* C(0001) (graphite type)–Rh(001) interface: r2SCAN+rVV10 equilibrium interfacial distance d_0 1.94 Å
* Ni(001) on HfO2(001) (tetragonal zirconia structure): r2SCAN+rVV10 equilibrium interfacial distance d_0 1.61 Å
* TiSi2(001) (C49 type)–Ni(111) interface: r2SCAN+rVV10 equilibrium interfacial distance d_0 1.85 Å
* β-YF3-type YF3(010)–NiAl(110) interface: r2SCAN+rVV10 equilibrium interfacial distance d_0 2.54 Å
* monolayer WSe2 in contact with TaN(100): r2SCAN+rVV10 monolayer–substrate separation 2.88 Å, WF of the contact 3.12 eV, vacuum level change (sheet-covered minus bare surface) 0.814 eV
* B-type pentoxide-type Nb2O5(100)–Re(0001) interface: r2SCAN+rVV10 equilibrium interfacial distance d_0 1.46 Å
* orthorhombic perovskite-type SrHfO3(001)–Cu(111) interface: r2SCAN+rVV10 equilibrium interfacial distance d_0 1.90 Å
* Zn(0001) on Nb2O5(111) (B-type pentoxide structure): r2SCAN+rVV10 equilibrium interfacial distance d_0 2.30 Å
* Co(0001) on Y2SiO5(−111) (X2 oxyorthosilicate structure): r2SCAN+rVV10 equilibrium interfacial distance d_0 1.83 Å
* TiO2-terminated cubic perovskite-type SrTiO3(001)–Cu(001) interface: r2SCAN+rVV10 equilibrium interfacial distance d_0 2.09 Å
* orthorhombic perovskite-type SrHfO3(001)–Au(111) interface: r2SCAN+rVV10 equilibrium interfacial distance d_0 2.22 Å
* B-type pentoxide-type Nb2O5(111)–Ir(001) interface: r2SCAN+rVV10 equilibrium interfacial distance d_0 1.82 Å
* calcite-type CaCO3(10−14)–Pt3Sn(111) interface: r2SCAN+rVV10 equilibrium interfacial distance d_0 2.46 Å
* Ga(010) on PtSi(011) (MnP structure): r2SCAN+rVV10 equilibrium interfacial distance d_0 1.75 Å
* Ga(010) on TaN(110) (rock salt structure): r2SCAN+rVV10 equilibrium interfacial distance d_0 2.10 Å
* bixbyite-type Y2O3(110)–Ni(111) interface: r2SCAN+rVV10 equilibrium interfacial distance d_0 2.21 Å